Simulation summary

1. Nb₂TaP₃ [P2/m]: GGA-PBEsol unit cell volume (12 atoms) 191.1 Å³, volume per atom 15.92 Å³
2. W₂Ca₂N₅ [C2/m]: r2SCAN+D3(BJ) unit cell volume (Z = 2) 258.6 Å³, volume per atom 14.37 Å³
3. Y₂CSe [R3̄m]: rev-vdW-DF2 unit cell volume (hexagonal axes) 238.8 Å³, number of atoms in the cell 12, volume per atom 19.90 Å³
4. zinc oxide: r²SCAN unit cell volume (4 atoms) 47.44 Å³, volume per atom 11.86 Å³
5. antifluorite Li2S [Fm-3m]: vdW-DF3-opt2 unit cell volume (Z = 4) 181.7 Å³
6. lead pyrotantalate [C2/m]: r²SCAN unit cell volume 401.1 Å³, number of formula units Z 2, volume per atom 18.23 Å³
7. Sn₅Ge₆C [Pm]: r²SCAN unit cell volume 304.9 Å³, number of atoms in the cell 12, volume per atom 25.41 Å³
8. Sn₂Ta₅C₃ [R3̄m]: r²SCAN unit cell volume (hexagonal axes) 440.8 Å³, number of formula units Z 3
9. Al₁₈Co₈Mn₉Ge [C2/m]: r²SCAN unit cell volume (Z = 2) 919.4 Å³
10. AuCu2Zn [I-4m2]: MACE-MPA-0 (machine-learned potential) unit cell volume (8 atoms) 112.4 Å³
11. WZrN₂ [P6̄m2]: GGA-PBEsol unit cell volume 43.13 Å³, number of atoms in the cell 4, volume per atom 10.78 Å³
12. AlB2NSb2 [Cm]: MACE-MPA-0 (machine-learned potential) unit cell volume (Z = 2) 196.8 Å³
13. cesium hexafluorohafnate [Fm3̄m]: r²SCAN unit cell volume 781.9 Å³, number of atoms in the cell 36
14. ordered In₀.₄Sc₀.₆N [C2/m]: GGA-PBEsol unit cell volume (20 atoms) 234.5 Å³, volume per atom 11.72 Å³
15. Ti₂BaSrO₆ [P4/mmm]: MACE-MPA-0 (machine-learned potential) unit cell volume 126.8 Å³, number of formula units Z 1, volume per atom 12.68 Å³
16. SrZnF4 [I41/a]: r²SCAN unit cell volume (24 atoms) 344.8 Å³
17. Cd2ZnTe3 [Cmc21]: r2SCAN+rVV10 unit cell volume 775.2 Å³, number of atoms in the cell 24, volume per atom 32.30 Å³
18. SnGd₆Sb [Fm3̄m]: r²SCAN unit cell volume 929.6 Å³, number of atoms in the cell 32
19. VO [P63/mmc]: r²SCAN unit cell volume (4 atoms) 38.72 Å³
20. KV4O9 [Pc]: r2SCAN+U unit cell volume 397.0 Å³, number of atoms in the cell 28
21. ZnCd₂SeTe₂ [Imm2]: LDA unit cell volume 352.0 Å³, number of atoms in the cell 12
22. MgCa₂B₂O₆ [C2/m]: PET-OMat-S (machine-learned potential) unit cell volume (22 atoms) 235.3 Å³
23. PdMgS₂ [C2/m]: LDA unit cell volume 140.5 Å³, number of atoms in the cell 8
24. Ni₂PdZrSi₄ [Pm]: r²SCAN unit cell volume (Z = 2) 228.3 Å³
25. HfC [P63mc]: PET-OMAD-S (machine-learned potential) unit cell volume 115.8 Å³, number of atoms in the cell 8
26. Hg₃Gd [P6₃/mmc]: r²SCAN unit cell volume 190.9 Å³, number of atoms in the cell 8, volume per atom 23.86 Å³
27. niobium: r2SCAN, at 300 K with vibrations unit cell volume 36.30 Å³, number of atoms in the cell 2
28. BeCuO₂ [P4₂/mmc]: r2SCAN+U+rVV10 unit cell volume (Z = 2) 69.20 Å³, volume per atom 8.650 Å³
29. Al₃Zn₂ [P1̄]: MACE-MPA-0 (machine-learned potential) (remark: doubtful) unit cell volume 80.69 Å³, number of atoms in the cell 5
30. InSiS₃ [P3̄1m]: r2SCAN+rVV10 unit cell volume (10 atoms) 218.1 Å³
31. RuPbO₃ [P6₃mc]: MACE-MPA-0 (machine-learned potential) unit cell volume 155.5 Å³, number of formula units Z 2
32. (CH₅N)(C₂N₂S₄) [P1]: r2SCAN+D4 unit cell volume (Z = 1) 228.5 Å³